Task: estimate the MS2 result for zinc-blende GaAs.
Answer: unit cell volume 183.9 Å³, number of atoms in the cell 8 and volume per atom 22.99 Å³

Q: What does GGA-PBEsol give for Ba2CaTaO6 (C2/m)?
A: The unit cell volume is 301.6 Å³ and the number of formula units Z is 2.

Q: What does GGA-PBEsol give for monoclinic SrRhBi (P2_1/m)?
A: The unit cell volume is 173.7 Å³ and the number of atoms in the cell is 6.

Task: estimate the r2SCAN meta-GGA result for triclinic La3YAg4Te8 (P1).
Answer: unit cell volume (Z = 1) 518.6 Å³ and volume per atom 32.41 Å³

Task: estimate the rev-vdW-DF2 result for rhombohedral ordered Sn0.5Ge0.5 (R-3m).
Answer: unit cell volume (hexagonal axes, 12 atoms) 367.9 Å³

Q: What does r²SCAN+rVV10 give for orthorhombic Cu2SiS3 (Cmc2_1)?
A: The unit cell volume is 414.0 Å³ and the number of formula units Z is 4.

Task: estimate the r²SCAN+U result for AcFeO3 (R-3c).
Answer: unit cell volume (hexagonal axes, 30 atoms) 381.0 Å³

Task: estimate the r2SCAN meta-GGA result for tetragonal PtSe (P4_2/mmc).
Answer: unit cell volume 86.59 Å³ and number of formula units Z 2

Q: What does r2SCAN meta-GGA give for monoclinic Sr5Si2N6 (C2/m)?
A: The unit cell volume is 436.8 Å³ and the number of formula units Z is 2.

Q: What does r²SCAN+U give for triclinic MgTaV2O6 (P1)?
A: The unit cell volume is 107.7 Å³, the number of formula units Z is 1 and the volume per atom is 10.77 Å³.

Q: What does SevenNet-0 (machine-learned potential) give for orthorhombic Cr2SO9 (Cmmm)?
A: The unit cell volume is 286.1 Å³ and the number of atoms in the cell is 24.

Q: What does r2SCAN meta-GGA give for monoclinic Mo2CoNiPt3 (C2/m)?
A: The unit cell volume is 1956 Å³ and the number of atoms in the cell is 140.

Task: estimate the GGA-PBEsol result for trigonal CoAl2 (P-3m1).
Answer: unit cell volume 40.13 Å³ and number of formula units Z 1

Q: What does GGA-PBEsol give for Mn3Ga (P63/mmc) (remark: not the ground state)?
A: The unit cell volume is 90.81 Å³ and the number of atoms in the cell is 8.

Q: What does r²SCAN+rVV10 give for tetragonal Rb2BiInTe4 (I-42m)?
A: The unit cell volume (Z = 2) is 595.4 Å³ and the volume per atom is 37.21 Å³.

Task: estimate the r2SCAN meta-GGA result for tetragonal CaCl2.
Answer: unit cell volume 171.1 Å³ and number of formula units Z 2

Q: What does LAK give for tetragonal Ti3TaIn2 (P4/mmm)?
A: The unit cell volume (6 atoms) is 116.4 Å³.

Task: estimate the GGA-PBE result for orthorhombic CaGe2F6 (Fdd2).
Answer: unit cell volume (Z = 8) 1926 Å³

Task: estimate the r2SCAN meta-GGA result for orthorhombic MgCd3SeS3 (Amm2).
Answer: unit cell volume 408.4 Å³ and number of formula units Z 2

Q: What does SevenNet-0 (machine-learned potential) give for hexagonal TmCuGe (P6_3mc)?
A: The unit cell volume (6 atoms) is 109.9 Å³ and the volume per atom is 18.31 Å³.

Q: What does PET-MAD-S 1.6 (machine-learned potential) give for rhombohedral Hg2Be3S4Se (R3m)?
A: The unit cell volume (hexagonal axes) is 570.1 Å³ and the number of formula units Z is 3.

Task: estimate the PBE+D3(BJ) result for zinc-blende InP (F-43m).
Answer: unit cell volume (Z = 4) 203.9 Å³

Q: What does r2SCAN meta-GGA give for hexagonal Mg2Bi (P6/mmm)?
A: The unit cell volume (Z = 1) is 77.40 Å³.

Q: What does TM give for SiPt (Pm-3m)?
A: The unit cell volume (2 atoms) is 28.03 Å³.